| Crystal | Symmetry | Case | Functional | Result |
|---|---|---|---|---|
| AgGa14Al | P4/mmm | - | r2SCAN | Ga–Ga nearest-neighbor distance 2.88 Å; minimum Ag–Ga interatomic distance 2.90 Å; minimum Ga–Al interatomic distance 2.90 Å |
| tetragonal Pt2CuAl | P4/mmm | - | r2SCAN | phonon energy ħω below which 50% of the resistivity ρ(77 K) arises 8.9 meV |
| monoclinic Pt4CuGa | C2/m | - | r2SCAN | colour parameter L* 82; redness (a*) 1; colour coordinate b* 6; C* (CIELAB color) 6 |
| triclinic C12H11CuIN3O | P-1 | - | r²SCAN+rVV10 | energy above the hull (EAH) 222 meV per atom; cohesive energy of the solid 4.95 eV per atom; calculated density 2.17 g/cm³; formation energy with SOC -0.081 eV per atom |
| Ta4RhSi | P4/mcc | - | r2SCAN | Rh–Rh nearest-neighbor distance 2.55 Å; Si–Si nearest-neighbor distance 2.55 Å; minimum Ta–Si interatomic distance 2.67 Å |
| CdSnAsP | I212121 | As vacancy, in the growth that favours it most | r²SCAN+rVV10 with HSE06 band edges | defect formation energy of the 0 charge state for E_F at the valence band edge 1.47 eV; defect formation energy of the -1 charge state for E_F at the valence band edge 1.77 eV |
| RbLiGa2S4 | I-4 | - | PBEsol | lowest zone-center optical phonon frequency (negative if imaginary) 62.70 cm^-1 |
| WSe2 (0001) on Al5C3N (0001) | - | - | r²SCAN+rVV10 with HSE06 band edges | E_v(WSe2) - E_v(Al5C3N) -0.44 eV; E_c(WSe2) - E_c(Al5C3N) -1.33 eV |